Simulation summary

| Compound | Symmetry | Case | Functional | Remark | Result |
|---|---|---|---|---|---|
| Al₄TiO₈ | No. 12 | Ti self-interstitial, at the chemical potential limit most favorable to the defect | r2SCAN with HSE06 band edges | further charges may be stable | defect formation energy at the valence band maximum (q = +3) -8.73 eV |
| P2O5 | Fdd2 | S on O's site, site 16b at 0.08 0.31 0.02, in the growth that favours it most | r2SCAN with HSE06 band edges | further charges may be stable | defect formation energy at the valence band maximum (q = +2) -2.57 eV; defect formation energy at the valence band maximum (q = +1) -1.34 eV; defect formation energy at the valence band maximum (q = 0) 0.53 eV |
| Zn3In2Se6 | R3 | Dy on In's site, site 3a at 0 0 0.16, in the growth that favours it most | r2SCAN+rVV10 with HSE06 band edges | - | defect formation energy at the valence band maximum (q = 0) 1.17 eV |
| rhombohedral Bi2Se3 | R-3m | Sn on Bi's site, in the growth that favours it most | r2SCAN+rVV10 with HSE06 band edges | further charges may be stable | defect formation energy at the valence band maximum (q = +1) -0.17 eV; defect formation energy at the valence band maximum (q = 0) 0.36 eV; defect formation energy at the valence band maximum (q = -1) 0.86 eV |
| AgCuGeSe₃ | No. 9 | N on the Se site, Wyck. 4a, frac. coords. 0.37 0.07 0.63, most defect-favoring growth limit | r2SCAN with HSE06 band edges | - | defect formation energy at the valence band maximum (q = 0) 2.59 eV; defect formation energy at the valence band maximum (q = -1) 2.75 eV |
| Hf₂(CN₂)N₂ | No. 164 | Cu at an interstitial site, at the chemical potential limit most favorable to the defect | r2SCAN with HSE06 band edges | - | defect formation energy at the valence band maximum (q = 0) 3.73 eV; defect formation energy at the valence band maximum (q = -1) 5.91 eV |
| RuPSe | No. 14 | As on the Se site, at the chemical potential limit most favorable to the defect | r2SCAN with HSE06 band edges | further charges may be stable | defect formation energy at the valence band maximum (q = -1) 0.87 eV |
| Rb₂ThF₆ | No. 189 | Ba on the Rb site, at the chemical potential limit most favorable to the defect | r2SCAN with HSE06 band edges | further charges may be stable | defect formation energy at the valence band maximum (q = +1) -7.05 eV; defect formation energy at the valence band maximum (q = 0) -0.04 eV |
| Sr3P6O6N8 | P-3 | interstitial N, in equilibrium with the phases into which the crystal would decompose | r2SCAN with HSE06 band edges | further charges may be stable | defect formation energy at the valence band maximum (q = +1) 3.78 eV; defect formation energy at the valence band maximum (q = 0) 5.64 eV; defect formation energy at the valence band maximum (q = -1) 7.34 eV; defect formation energy at the valence band maximum (q = -3) 11.71 eV |
| BaGeOF₄ | No. 57 | O self-interstitial, at the chemical potential limit most favorable to the defect | r2SCAN with HSE06 band edges | - | defect formation energy at the valence band maximum (q = 0) 3.13 eV; defect formation energy at the valence band maximum (q = -1) 6.75 eV; defect formation energy at the valence band maximum (q = -2) 10.09 eV |
| Mg₂ZnSe₂S | No. 36 | Al on the Zn site, at the chemical potential limit most favorable to the defect | r2SCAN with HSE06 band edges | further charges may be stable | defect formation energy at the valence band maximum (q = +1) -2.26 eV; defect formation energy at the valence band maximum (q = -1) 4.95 eV |
| La2Zn2O5 | Pnma | N on O's site, site 4c at 0.4 0.25 0.88, in the growth that favours it most | r2SCAN with HSE06 band edges | further charges may be stable | defect formation energy at the valence band maximum (q = +1) 3.50 eV; defect formation energy at the valence band maximum (q = 0) 2.83 eV; defect formation energy at the valence band maximum (q = -1) 3.13 eV |
| barium tellurite | No. 11 | Sb on the Te site, at the chemical potential limit most favorable to the defect | r2SCAN with HSE06 band edges | further charges may be stable | defect formation energy at the valence band maximum (q = 0) 1.39 eV; defect formation energy at the valence band maximum (q = -1) 3.06 eV |
| AgBiS2 | R-3m | Ag on Bi's site, in the growth that favours it most | r2SCAN with HSE06 band edges | further charges may be stable | defect formation energy at the valence band maximum (q = 0) 1.24 eV; defect formation energy at the valence band maximum (q = -1) 1.24 eV; defect formation energy at the valence band maximum (q = -2) 1.24 eV |
| Mg₂Cd₃TeS₄ | No. 119 | Cd-site vacancy, site 4e, (x, y, z) = (0, 0, 0.19), μ limit with the lowest defect E_form | r2SCAN+rVV10 with HSE06 band edges | further charges may be stable | defect formation energy at the valence band maximum (q = +2) 1.95 eV; defect formation energy at the valence band maximum (q = -1) 1.82 eV; defect formation energy at the valence band maximum (q = -2) 3.09 eV |
| Ba₃As₂P₄O₁₆ | No. 15 | As self-interstitial, at the chemical potential limit most favorable to the defect | r2SCAN with HSE06 band edges | further charges may be stable | defect formation energy at the valence band maximum (q = +3) -4.35 eV; defect formation energy at the valence band maximum (q = +2) -1.91 eV; defect formation energy at the valence band maximum (q = +1) 0.55 eV; defect formation energy at the valence band maximum (q = 0) 3.31 eV; defect formation energy at the valence band maximum (q = -1) 6.56 eV; defect formation energy at the valence band maximum (q = -2) 10.67 eV |